Compound  Space group  Case  Method  Remark  Result
thorium copper germanide (ThCu<sub>2</sub>Ge<sub>2</sub>)  C2/m  (201) surface plane  r2SCAN meta-GGA  -  workfunction 3.89 eV
Mn₂Fe₂IrPtAl₂  #115  -  r2SCAN meta-GGA  -  V/N 13.6 Å3/atom
V-Pd-Au compound V<sub>2</sub>Pd<sub>9</sub>Au  P4/mmm  -  r2SCAN meta-GGA  -  ΔE<sub>f</sub> -0.23 eV atom⁻¹
barium tin oxide (BaSn<sub>3</sub>O<sub>4</sub>)  P-62c  for T = 600 K  r2SCAN meta-GGA  -  lattice thermal conductivity along the a axis within a single 100 nm grain 0.75 W/(m·K); intragranular κ<sub>lat</sub> along the b axis (grain size 100 nm) 0.75 W/(m·K); intragranular κ<sub>lat</sub> along the c axis (grain size 100 nm) 2.8 W/(m·K)
CrAgP<sub>2</sub>Se<sub>6</sub>  C2  -  r2SCAN+rVV10 and PBEsol+U  -  maximum e<sub>33</sub> over all directions 0.06 C m⁻²; max. longitudinal piezo coefficient d 1.0 pC/N; maximum piezoelectric strain constant in shear 3.2 pC/N; absolute value of the hydrostatic piezoelectric charge coefficient 0.4 pC/N; largest longitudinal open-circuit electric field per unit uniaxial stress 7.0 mV m/N; largest squared thickness coupling factor 0.0 %
yttrium beryllium sulfide (Y<sub>5</sub>BeS<sub>4</sub>)  I4/m  -  r2SCAN meta-GGA  -  root-mean-square Fermi speed ⟨v_F²⟩^(1/2) 4.28 10⁵ m/s; plasma frequency along the a axis 2.54 eV; ω<sub>p</sub>,b 2.54 eV; c-axis plasma frequency 2.72 eV
Mg-Au-Zn compound Mg<sub>8</sub>AuZn<sub>2</sub>  Immm  -  r2SCAN meta-GGA  -  ε<sub>2</sub> at 3 eV excluding the intraband (Drude) term 7.8; ε<sub>2</sub> at 5 eV excluding the intraband (Drude) term 1.4
CsCl-type CoSi  Pm-3m  -  PBEsol+SOC  -  computed band-gap energy 0.00 eV
Rb2ErInI6  R-3  -  r2SCAN+rVV10  4f levels left out  E_above_hull 34 meV per atom; density 4.43 g/cm³; formation energy with SOC -1.388 eV atom⁻¹
francium potassium vanadium fluoride (Fr<sub>2</sub>KV<sub>3</sub>F<sub>12</sub>)  R-3  -  r2SCAN+U  -  depth of the opposite-spin VBM below the overall VBM 3.39 eV; opposite-spin CBM relative to the overall CBM 1.22 eV
Ti-Ru-Pd compound Ti<sub>3</sub>RuPd<sub>4</sub>  P4/mmm  -  r2SCAN meta-GGA  -  net spin moment 0.00 Bohr magnetons per atom
InAsSe3  Cmc21  In vacancy  r2SCAN+rVV10 with HSE06 band edges  further charges may be stable  (+3/+1) CTL above the VBM 0.08 eV; (+3/+1) CTL below the CBM 1.14 eV; (+1/-3) CTL above the VBM 0.40 eV; (+1/-3) CTL below the CBM 0.83 eV
sodium lead iodide (Na<sub>2</sub>PbI<sub>4</sub>)  Cmmm  v<sub>I</sub> defect, at (0.24, 0, 0), Wyckoff 4g, synthesis conditions most conducive to this defect  r2SCAN+rVV10 with HSE06 band edges  further charges may be stable  E<sub>f</sub>(q = +1, E<sub>F</sub> = E<sub>VBM</sub>) -0.62 eV; E<sub>f</sub>(q = 0, E<sub>F</sub> = E<sub>VBM</sub>) 1.52 eV; E<sub>f</sub>(q = -1, E<sub>F</sub> = E<sub>VBM</sub>) 4.01 eV
Cs2MgZnF6  R-3m  -  r2SCAN meta-GGA  -  conduction-band density-of-states effective mass 0.55 m_e; 300 K effective density of conduction-band states N<sub>C</sub> 1e+19 cm^-3; gap to the next-higher conduction band 1.45 eV; effective hole mass for density of states calculations 39 m_e; effective DOS N<sub>v</sub> (T = 300 K) 6.1e+21 cm^-3; energy separation ΔE to the next valence band 0.00 eV
monoclinic silicon pyrophosphate  -  -  r2SCAN + SOC  -  spin splitting of the valence band 0.00 meV; α (VB spin splitting) 0.00 eV Å; spin-splitting energy ΔE (CB) 0.00 meV; conduction-band spin-splitting constant α 0.00 eV Å
Ni-Cu-Ga compound Ni<sub>5</sub>CuGa<sub>6</sub>  Cmmm  -  r2SCAN meta-GGA  -  ε<sub>2</sub> at 0.5 eV excluding the intraband (Drude) term 34; ε<sub>2</sub> at 0.75 eV excluding the intraband (Drude) term 11; ε<sub>2</sub> at 1 eV excluding the intraband (Drude) term 5.7; ε<sub>2</sub> at 1.25 eV excluding the intraband (Drude) term 4.0; ε<sub>2</sub> at 1.5 eV excluding the intraband (Drude) term 4.7; ε<sub>2</sub> at 2 eV excluding the intraband (Drude) term 14